Computed values

dicesium trisulfide (Cs$_2$S$_3$) in Cmc2$_1$, mobile electrons
functional: r2SCAN + SOC
Seebeck coefficient α for a doping density of 1e+18/cm³ at 300 K: -481 μV/K
Seebeck coefficient α for a doping density of 1e+19/cm³ at 300 K: -286 μV/K
Seebeck coefficient α for a doping density of 1e+20/cm³ at 300 K: -116 μV/K
Seebeck coefficient α for a doping density of 1e+21/cm³ at 300 K: -29 μV/K

ordered Mg$_{0.25}$Cd$_{0.25}$Zn$_{0.5}$O in R3m
functional: SCAN
remark: doubtful: it includes the strain energy of another functional's geometry
formation energy from the elements: -1.8 eV atom⁻¹

SrPd$_2$GeSi in P4/nmm
functional: DFT (r2SCAN)
formation energy from the elements: -0.7 eV atom⁻¹

PdCu2 in I4/mmm, (001) surface, 8.9 Å film
functional: DFT (PBEsol)
vacuum work function: 4.5 eV

Bi3InSn2Se8 in C2/m, Mg on In's site
functional: r2SCAN+rVV10 with HSE06 band edges
(-/0) level relative to the valence band maximum: 0.00 eV
(-/0) level's depth below the conduction band minimum: 0.65 eV

Na$_4$ZnAsP in R3m
functional: DFT (PBEsol)
orientationally averaged effective hole mass (harmonic average): 0.714 mₑ
VRH shear modulus G: 11.81 GPa
isotropic Young's modulus in the Voigt–Reuss–Hill (VRH) scheme: 30.44 GPa
ω$_{max}$(Γ) of the simulation cell: 401.7 cm^-1
alloy formation enthalpy from the R$\bar{3}$m parent compounds Na$_4$ZnAs$_2$ and Na$_4$ZnP$_2$: 1.360 meV per atom
ν (Hill average): 0.289

C12H11BrO4 in P-1
functional: r2SCAN+rVV10
electron band mass: 3.20 mₑ

YScF$_6$ in Fm$\bar{3}$m, holes
functional: HSE06 + SOC
Seebeck coefficient α for a doping density of 1e+18/cm³ at 300 K: 825 μV/K
Seebeck coefficient α for a doping density of 1e+19/cm³ at 300 K: 627 μV/K
Seebeck coefficient α for a doping density of 1e+20/cm³ at 300 K: 429 μV/K
Seebeck coefficient α for a doping density of 1e+21/cm³ at 300 K: 231 μV/K